First-principles data

enargite-type Cu3PS4 by r2SCAN meta-GGA -> mean phonon frequency (Cu) 121 cm-1, mean phonon frequency (P) 365 cm-1, mean phonon frequency (S) 279 cm-1
ThNiPH (space group P4/nmm) by r2SCAN meta-GGA -> mean Bader charge (Th) 1.96 e, mean Bader charge (Ni) -0.11 e, mean Bader charge (P) -1.17 e, mean Bader charge (H) -0.68 e
Y4Ga2C (space group I4/mmm) by r2SCAN meta-GGA -> reflectance (450 nm) 48 %, reflectance (550 nm) 49 %, reflectance (633 nm) 56 %, reflectance (650 nm) 56 %
intermetallic Ba3Ni7Al2 (space group R-3m) by r2SCAN meta-GGA -> absorption of a small sphere in water (400 to 700 nm) 23 μm²/μm³, absorption of a small sphere in water (700 to 1350 nm) 6.2 μm²/μm³
pretulite (ScPO4), point defect Al_{Sc} by r²SCAN with HSE06 band edges (remark: further charges may be stable) -> unpaired electrons (charge +1) 1, unpaired electrons (charge 0) 0.00
Ba2Mg7 (space group R-3m) by r²SCAN+rVV10 -> density 2.68 g/cm³, energy above competing phases 16 meV/atom, cohesive energy 1.98 eV/atom, states at Fermi level 0.68 per eV per atom
Ag2Cr3SbS8 (space group R-3m), at T = 300 K by r2SCAN meta-GGA -> frequency below which heat is carried (50%) 43 cm-1, frequency below which heat is carried (90%) 151 cm-1
barium tantalum molybdenum oxide (Ba2TaMoO6) (space group Fm-3m) by r²SCAN+U shifted to the HSE06 gap -> direct absorption at 589 nm 0.026 per μm, efficiency of an ideal solar cell 0.5 μm thick by direct absorption 3.3 %